Computed values

With DFT (PBE), we obtain for Y6CoBr10 [P-1, #2] (remark: other calculations of this phase find no net moment) a total spin moment per formula unit of 1.00 μB. With DFT (PBEsol), we obtain for Co3Ir4 [I4/mmm, #139] (remark: doubtful; another spin order may be lower) a total spin moment per formula unit of 4.31 μB. Calculations on Bi7NbSb24S48 [Cm] with r²SCAN+rVV10 (remark: the magnetic order is undecided) yield a total spin moment per formula unit of 1.01 μB. Calculations on Pb4Fe6O13 [Fmm2, #42] with PBE+U yield a total spin moment per formula unit of 0.00 μB. Calculations on Sr3MoTe5 [P-1] with DFT (r2SCAN) yield a total spin moment per formula unit of 0.00 μB. With DFT (r2SCAN), we obtain for Cu3MnSe2S2 [Cmm2, #35] (remark: other calculations of this phase find no net moment) a total spin moment per formula unit of 2.0 μB. With DFT (r2SCAN), we obtain for SiB2O5 [C2221] a total spin moment per formula unit of 0.00 μB. With DFT (PBEsol), we obtain for Ti4Fe2CN [P-3m1, #164] (remark: another spin order may be lower) a total spin moment per formula unit of 1.30 μB. Calculations on Ba4CaGe2 [C2/c, #15] with DFT (PBEsol) yield a total spin moment per formula unit of 0.00 μB. With optB88-vdW, we obtain for BaSrTiMnSe6 [P3m1, #156] (remark: another spin order may be lower) a total spin moment per formula unit of 2.79 μB. With r²SCAN+rVV10, we obtain for Cs2YbI2Br2 [Cmmm, #65] a total spin moment per formula unit of 0.00 μB. Calculations on MgTi2C [P63/mmc] with DFT (r2SCAN) yield a total spin moment per formula unit of 0.00 μB.